First-principles data

Ir3NbSi2 (P4/mmm) | PBEsol | cell volume: 82.96 Å³ | number of atoms in the cell: 6 | volume per atom: 13.83 Å³
Ag2Zn(CO3)2 (C2/m) | r2SCAN | cell volume: 244.9 Å³ | number of atoms in the cell: 22
AgRu4MoNb2 (P4/mmm) | MACE-MPA-0 (machine-learned potential) (remark: doubtful: it relaxed to a cell whose proportions differ from the given one's by over 8%) | cell volume: 124.9 Å³ | number of formula units Z: 1
SnInAg2Au (Fmm2) | PBEsol | cell volume: 403.7 Å³ | number of formula units Z: 4
RuNb2MgSe6 (P-1) | r2SCAN+rVV10 | cell volume (40 atoms): 830.8 Å³
Mo4SrBa3O16 (P1) | r2SCAN+U | cell volume: 389.3 Å³ | number of atoms in the cell: 24
PtAg3 (R-3m) | r2SCAN | cell volume (hexagonal axes, Z = 3): 198.4 Å³
Zn5S2SeTe2 (I-4m2) | Stillinger-Weber (force field) | cell volume: 479.9 Å³ | number of formula units Z: 2 | volume per atom: 23.99 Å³
Gd3O4 (P-3m1) | r2SCAN | cell volume (14 atoms): 220.4 Å³
Ga2InAs3 (Imm2) | PET-OMAD-S (machine-learned potential) | cell volume: 293.5 Å³ | number of atoms in the cell: 12
trigonal selenium | r2SCAN+rVV10 | cell volume (3 atoms): 80.48 Å³
Al4Si2C5 (C2/c) | r2SCAN | cell volume: 968.0 Å³ | number of formula units Z: 8
Sn3Fe6Si2Ge (Immm) | r2SCAN | cell volume: 307.0 Å³ | number of atoms in the cell: 24
LiCaAg (Pnma) | PBEsol | cell volume: 274.7 Å³ | number of atoms in the cell: 12
Ge3C (Cm) | PET-MAD-S 1.6 (machine-learned potential) | cell volume (24 atoms): 406.1 Å³
Nb4TaHfN6 (P-6m2) | PET-MAD-S 1.6 (machine-learned potential) | cell volume: 129.6 Å³ | number of atoms in the cell: 12
Sn4Co4Pa3Th (I-42m) | r2SCAN | cell volume: 520.6 Å³ | number of formula units Z: 2
MgRuGa (Pmmm) | vdW-DF-C09 | cell volume (Z = 1): 54.48 Å³
LiF3 (R-3m) | r2SCAN | cell volume (hexagonal axes, 12 atoms): 129.7 Å³
Zn3CaO4 (Amm2) | MACE-MPA-0 (machine-learned potential) | cell volume (Z = 2): 228.3 Å³
Ru3OsAl4 (Im-3m) | LAK | cell volume: 218.2 Å³ | number of atoms in the cell: 16
ordered Sr0.5Ca0.5O (R-3m) | rigid-ion Morse (force field) | cell volume (hexagonal axes, 12 atoms): 182.4 Å³
Al4Ru2TaTi (P4mm) | r2SCAN | cell volume: 124.8 Å³ | number of atoms in the cell: 8
SnSeS4 (P2/m) | optB88-vdW | cell volume: 134.7 Å³ | number of atoms in the cell: 6